{"compound": "K4MgNp3O12", "space_group": "Im-3m", "method": "r2SCAN shifted to the HSE06 gap", "refractive index extrapolated to infinite wavelength": 2.02, "electronic contribution to the dielectric constant": 4.09, "refractive index at 589 nm": 2.08, "Abbe's number": 24, "photon energy at which the direct absorption coefficient reaches 1 μm⁻¹ [eV]": 4.49, "calculated absorption onset energy minus bandgap [eV]": 0.82}
{"compound": "KSeF6", "space_group": "R-3m", "method": "r2SCAN shifted to the HSE06 gap", "refractive index extrapolated to infinite wavelength": 1.62, "electronic contribution to the dielectric constant": 2.61, "refractive index at 589 nm": 0.91, "zero-frequency electronic birefringence Δn(0)": 0.061, "birefringence at 589 nm": 0.655, "photon energy at which the direct absorption coefficient reaches 1 μm⁻¹ [eV]": 1.77}